Formula  Space group  Functional  CIELAB lightness L*  CIELAB a*  Yellowness (b*)  Metric chroma C*ab
Ag2BiSnSe4  R3m  DFT-r2SCAN  78  2  -3  3
monoclinic V₅W₇  #12  DFT-r2SCAN  79  2  0.00  2
tetragonal Cr₆MnFe  #123  DFT-r2SCAN  78  0.00  0.00  0.00
CrMnRuSi  F-43m  DFT-r2SCAN  75  0.00  2  2
orthorhombic HfPt₂Au  #59  DFT-r2SCAN  76  1  1  2
orthorhombic ScOsB₂  #62  DFT-r2SCAN  76  3  4  4
orthorhombic SrAu₅Al₂  #71  DFT-r2SCAN  89  -3  3  4
AuScSnTe3  Cmcm  r2SCAN+rVV10  77  0.00  1  1
hexagonal Zr₃Ti₄  #176  DFT-r2SCAN  82  1  0.00  1
hexagonal YIr₃Si₂  #191  DFT-r2SCAN  83  -1  7  7
La3Mg3Pt2Cu  P-62m  DFT-r2SCAN  82  -2  14  14
trigonal YMgPt₂Zn₂  #164  DFT-r2SCAN  83  -4  13  14
monoclinic PdZn₁₁In  #12  DFT-r2SCAN  92  -1  0.00  1
monoclinic In₃Ga₂Bi₂  #12  r2SCAN+rVV10  90  0.00  -1  1
hexagonal YAgGe  #189  DFT-r2SCAN  74  0.00  -2  2
SrPdPtIn5  Imm2  DFT-r2SCAN  85  0.00  6  6